Crystal  Symmetry  Functional  Result
Rb4NaAt5  R-3m  r2SCAN+rVV10  Na–At nearest-neighbor distance 3.41 Å; Rb–At nearest-neighbor distance 3.71 Å
BaYAgSe<sub>3</sub>  Cmcm, No. 63  r2SCAN+rVV10  Ag–Se nearest-neighbor distance 2.61 Å; Y–Se nearest-neighbor distance 2.89 Å; Ba–Se nearest-neighbor distance 3.22 Å
SrCuMg(PO<sub>4</sub>)<sub>2</sub>  P-1, No. 2  r2SCAN+U  P–O nearest-neighbor distance 1.51 Å; Cu–O nearest-neighbor distance 1.91 Å; Mg–O nearest-neighbor distance 2.05 Å; Sr–O nearest-neighbor distance 2.51 Å
La<sub>2</sub>Cu<sub>5</sub>Al<sub>12</sub>  R-3m, No. 166  DFT (r2SCAN)  Cu–Al nearest-neighbor distance 2.58 Å; shortest Cu–Cu bond length 2.58 Å; La–Al nearest-neighbor distance 3.26 Å